Simulation summary

crystal; space group; theory; remark; result
Tl2BiO5; C2/c, No. 15; DFT-PBEsol; -; unit-cell volume (Z = 4) 487.1 Å³
TiCrCo2Sb2; R3m, No. 160; DFT-PBE; doubtful; unit cell volume (hexagonal axes, 18 atoms) 308.1 Å³
ordered In0.5Al0.5P0.5Sb0.5; P3m1, No. 156; PBEsol+D3(BJ); -; "cell volume 103.8 Å³; number of atoms in the cell 4"
SiSF8; R3m, No. 160; rev-vdW-DF2; -; "conventional cell volume (hexagonal axes, Z = 3) 540.3 Å³; volume per atom 18.01 Å³"
AcZn2PAs2N2; Fmm2, No. 42; DFT-r2SCAN; -; "unit cell volume (Z = 4) 564.2 Å³; volume per atom 17.63 Å³"
CoPt2Cu; P4/mmm, No. 123; DFT-r2SCAN; -; conventional cell volume (Z = 1) 53.56 Å³
α-CsPbBr3; -; DFT-PBE; -; "cell volume (5 atoms) 217.1 Å³; volume per atom 43.43 Å³"
Cu2ThUN2Se2; Pmma, No. 51; DFT-HSE06; -; unit cell volume (16 atoms) 283.2 Å³
Ca3STe2; P-3m1, No. 164; M06-SX; -; "volume of the unit cell (Z = 1) 176.9 Å³; volume per atom 29.48 Å³"
Mn; P63/mmc, No. 194; DFT-r2SCAN; -; "conventional cell volume 161.8 Å³; number of atoms in the cell 12"
GaPO4; I-4, No. 82; PET-OMat-S (machine-learned potential); -; "volume of the conventional unit cell 187.7 Å³; number of formula units Z 2; volume per atom 15.64 Å³"
MoCu5; P-62m, No. 189; DFT-PBEsol; -; "unit cell volume 72.21 Å³; number of atoms in the cell 6; volume per atom 12.04 Å³"
La2H4Se; R-3m, No. 166; DFT-r2SCAN; -; "cell volume (hexagonal axes) 323.8 Å³; number of formula units Z 3"
Pb4SnTe5; C2/m, No. 12; DFT-r2SCAN; -; unit-cell volume (Z = 2) 687.3 Å³
Ac2AlInTe4; Pm, No. 6; DFT-r2SCAN; -; "unit cell volume 265.3 Å³; number of formula units Z 1"
dreyerite (BiVO4); -; r2SCAN+D4; -; cell volume (24 atoms) 340.8 Å³
In2TeSe; Cm; r2SCAN+D3(BJ); -; "cell volume 525.9 Å³; number of formula units Z 4"
B20 FeGe; -; revTPSS; -; unit-cell volume (8 atoms) 96.88 Å³
LiAlF4; F-43m; DFT-PBE; -; "volume of the conventional unit cell (Z = 4) 559.2 Å³; volume per atom 23.30 Å³"
SrNiMn2; R3m, No. 160; DFT-r2SCAN; not the ground state; "unit cell volume (hexagonal axes, Z = 3) 272.2 Å³; volume per atom 22.68 Å³"
Sc3Bi2AgSe8; R3m; BEEF-vdW; -; "conventional cell volume (hexagonal axes, 42 atoms) 1204 Å³; volume per atom 28.68 Å³"
TiGaTa2C4; P2/m, No. 10; DFT-HSE06; -; "cell volume V (Z = 1) 85.41 Å³; volume per atom 10.68 Å³"
C12H14Cl2N2Pd; P-1, No. 2; r2SCAN+rVV10; -; "unit cell volume (Z = 1) 312.2 Å³; volume per atom 10.07 Å³"
Pd12P5; I4/m, No. 87; DFT-r2SCAN; -; volume of the conventional unit cell (34 atoms) 497.4 Å³
Ca2BiI; R-3m; DFT-r2SCAN; -; "unit cell volume (hexagonal axes, 12 atoms) 431.4 Å³; volume per atom 35.95 Å³"
TiTaO4; P-421m, No. 113; AM05; -; "volume of the conventional unit cell (Z = 2) 134.2 Å³; volume per atom 11.18 Å³"
Na2ZnSiTe4; I-4, No. 82; DFT-r2SCAN; -; conventional cell volume (Z = 2) 525.4 Å³
scheelite-type ZrGeO4; -; DFT-HSE06; -; unit cell volume (Z = 4) 249.5 Å³
KNi2AlO6; P63/mcm, No. 193; r2SCAN+rVV10; -; "unit cell volume 255.8 Å³; number of atoms in the cell 20; volume per atom 12.79 Å³"
Li4TaO4F; C2/m; r2SCAN+rVV10; -; "unit cell volume 691.2 Å³; number of formula units Z 8"
CaOF; C2/m, No. 12; DFT-PBEsol; -; "volume of the conventional unit cell 155.3 Å³; number of formula units Z 4"
HfRuCuSi2; I-4m2, No. 119; DFT-r2SCAN; -; "conventional cell volume 145.1 Å³; number of atoms in the cell 10"